Calculated properties

crystal & space group & system & functional & remark & result \\
\hline
amorphous Co84B16 & - & - & r2SCAN & a learned potential made the glass & volumetric mass density 8.495 g/cm3; average CN 12.25; average bond distance 2.424 angstrom; energy of formation from the elements 0.060 eV per atom \\
EuGaHg$_{7}$P$_{15}$ & Cm, #8 & - & r2SCAN+rVV10 & - & V/N 21.4 Å³ per atom \\
CaO$_{2}$Sr & Pnma, #62 & - & rigid-ion Morse (force field) & without LO-TO splitting & maximum zone-center phonon frequency (no LO-TO splitting) 637 cm^-1 \\
As$_{2}$GaK$_{2}$Na & - & slab model of the (010) surface, thickness: approx. 7 Å & PBEsol+D3(BJ) & - & EA 1.44 eV \\
Mg2Mn3O8 & R-3m & - & r2SCAN with spin–orbit coupling & - & Mn orbital moment for magnetization along the a axis -0.014 μ_B \\
Ca2Ge3O8 & C2/m & holes & HSE06 with spin–orbit coupling & - & Seebeck coefficient S at T = 600 K and doping concentration 1e+18 cm⁻³ 821 uV/K; Seebeck coefficient S at T = 600 K and doping concentration 1e+19 cm⁻³ 623 uV/K; Seebeck coefficient S at T = 600 K and doping concentration 1e+20 cm⁻³ 424 uV/K; Seebeck coefficient S at T = 600 K and doping concentration 1e+21 cm⁻³ 224 uV/K \\
α-GaGeTe(0001) grown on cubic Li$_{2}$Te(111) & - & - & r2SCAN+rVV10 with HSE06 band edges & - & valence-band edge of GaGeTe above that of Li$_{2}$Te 0.05 eV; conduction-band edge of GaGeTe above that of Li$_{2}$Te -2.07 eV \\
CuPdRhSb & F$\bar{4}$3m, #216 & - & r2SCAN & - & ratio of absorption cross-section to particle volume for a small sphere suspended in water at wavelengths of 400 to 700 nm 22 μm²/μm³; ratio of absorption cross-section to particle volume for a small sphere suspended in water at wavelengths of 700 to 1350 nm 8.8 μm²/μm³ \\
P$_{2}$Rh$_{3}$Sc & C2/m, #12 & - & r2SCAN & - & mean Bader basin volume V$_{Bader}$ of Sc 10.9 Å³; mean Bader basin volume V$_{Bader}$ of Rh 16.0 Å³; mean Bader basin volume V$_{Bader}$ of P 14.6 Å³ \\
C$_{12}$H$_{13}$N$_{3}$O$_{6}$ & P2$_{1}$, #4 & - & r2SCAN+rVV10 & - & calculated min. direct gap 2.31 eV \\
B$_{2}$CoMo$_{2}$ & Immm, #71 & ε$_{biax}$ = +0.5% in the (001) plane & PET-OMAD-S (machine-learned potential) & - & lowest q = 0 optical phonon frequency ν$_{opt}$ (minus sign if imaginary) 205.6 cm^-1 \\
Co$_{2}$Fe$_{2}$GeSiV$_{2}$ & P$\bar{4}$m2, #115 & - & r2SCAN & - & ρλ product along the least favorable axis 36.5 ×10⁻¹⁶ Ω m²; transport spin polarization 85 % \\